DFT results

PET-MAD-S 1.6 (machine-learned potential) gives Ge3 Hf1 Sr1 Zn6 (P-6, hexagonal) a unit cell volume of 195.5 Å³ and a number of formula units Z of 1.

r2SCAN predicts that permingeatite (Cu3SbSe4) has a unit cell volume of 362.4 Å³ and a number of formula units Z of 2.

r2SCAN gives C1 In1 Pd3 (Pm-3m, cubic) a unit cell volume of 72.68 Å³, a number of formula units Z of 1 and a volume per atom of 14.54 Å³.

r2SCAN+rVV10 predicts that C6H16Cl6N4O4Re (P-1, triclinic) has a unit cell volume (37 atoms) of 423.6 Å³ and a volume per atom of 11.45 Å³.

HSE06+D3 predicts that Rb3Mn2OsH9 (R-3m) has a unit cell volume (hexagonal axes, 45 atoms) of 631.8 Å³.

r2SCAN gives Al2 As3 In2 P1 (P3m1, trigonal) a unit cell volume of 199.3 Å³ and a number of formula units Z of 1.

SevenNet-0 (machine-learned potential) predicts that lead zirconate titanate 50/50 (Pb2ZrTiO6) (R3m, rhombohedral) has a unit cell volume (hexagonal axes, 30 atoms) of 419.9 Å³ and a volume per atom of 14.00 Å³.

r2SCAN gives Cu3 Nb1 Ti4 (P4/mmm, tetragonal) a unit cell volume (8 atoms) of 121.8 Å³.

SevenNet-0 (machine-learned potential) predicts that Al8 Co1 Cu3 (C2, monoclinic) has a unit cell volume of 350.8 Å³, a number of atoms in the cell of 24 and a volume per atom of 14.62 Å³.

PET-MAD-S 1.6 (machine-learned potential) gives Cd4 Se1 Te6 Zn3 (Cm, monoclinic) a unit cell volume (Z = 2) of 875.1 Å³.

HSE06 gives Be1 Hg2 Se2 Te1 (Cmc2_1, orthorhombic) a unit cell volume (Z = 4) of 633.4 Å³ and a volume per atom of 26.39 Å³.

PET-OMat-S (machine-learned potential) predicts that 3C-carborundum has a unit cell volume of 83.79 Å³ and a number of atoms in the cell of 8.

HSE06 gives Bi1 O4 Sc1 (P2/c, monoclinic) a unit cell volume (12 atoms) of 149.9 Å³ and a volume per atom of 12.49 Å³.

r2SCAN predicts that As2 Ba1 O8 Pu1 (C2/m, monoclinic) has a unit cell volume (24 atoms) of 396.2 Å³ and a volume per atom of 16.51 Å³.

r2SCAN gives C2 Nb7 (P2_1, monoclinic) a unit cell volume (Z = 2) of 283.7 Å³.

PBE+D3(BJ) gives Al1 As1 Bi1 P1 (P3m1, trigonal) a unit cell volume (Z = 1) of 107.7 Å³ and a volume per atom of 26.92 Å³.

r2SCAN predicts that Co1 Gd1 Si3 (I4mm, tetragonal) has a unit cell volume of 156.2 Å³ and a number of formula units Z of 2.

r2SCAN predicts that Cu1 Mn5 Sb3 (P4/nmm, tetragonal) has a unit cell volume of 333.9 Å³ and a number of atoms in the cell of 18.

PBEsol gives MgHg3Se2Te2 (Cmm2) a unit cell volume of 497.8 Å³, a number of formula units Z of 2 and a volume per atom of 31.11 Å³.

HSE06 gives Ag7 K1 Nb4 O24 Ta4 (I4mm, tetragonal) a unit cell volume (80 atoms) of 999.2 Å³.

r2SCAN+U predicts that Ca1 Fe5 O8 (I-4m2, tetragonal) has a unit cell volume (28 atoms) of 324.8 Å³ and a volume per atom of 11.60 Å³.

r2SCAN+U gives Fe1 Hf1 Ni1 O5 (P-1, triclinic) a unit cell volume (16 atoms) of 172.5 Å³ and a volume per atom of 10.78 Å³.

PET-OMAD-S (machine-learned potential) predicts that zinc-blende ZnS (F-43m) has a unit cell volume of 153.8 Å³ and a number of atoms in the cell of 8.

r2SCAN predicts that Cu5 Si3 (P-3, trigonal) has a unit cell volume of 649.0 Å³ and a number of formula units Z of 6.

PET-OMat-S (machine-learned potential) gives titanium(IV) oxide (TiO2) (C2/c, monoclinic) a unit cell volume of 818.1 Å³ and a number of atoms in the cell of 48.

r2SCAN gives In5As4Sb (I-4m2) a unit cell volume of 595.8 Å³, a number of formula units Z of 2 and a volume per atom of 29.79 Å³.

LDA predicts that As1 Br1 Te1 (P3m1, trigonal) has a unit cell volume of 80.20 Å³, a number of atoms in the cell of 3 and a volume per atom of 26.73 Å³.

PET-OMAD-S (machine-learned potential) predicts that Be5Sc (P6/mmm) has a unit cell volume of 61.51 Å³, a number of formula units Z of 1 and a volume per atom of 10.25 Å³.

PBEsol gives Se1 Sn3 Te2 (P-3m1, trigonal) a unit cell volume (Z = 1) of 176.0 Å³.

r2SCAN+rVV10 predicts that Ca1 Cl5 K1 Rb2 (Immm, orthorhombic) has a unit cell volume of 599.4 Å³, a number of atoms in the cell of 18 and a volume per atom of 33.30 Å³.

r2SCAN gives Al1 C2 Cr2 V1 (P6_3/mmc, hexagonal) a unit cell volume (Z = 2) of 129.7 Å³ and a volume per atom of 10.81 Å³.

PBE+D3(BJ) gives cubic tripotassium bismuthide (Fm-3m, cubic) a unit cell volume of 605.9 Å³ and a number of formula units Z of 4.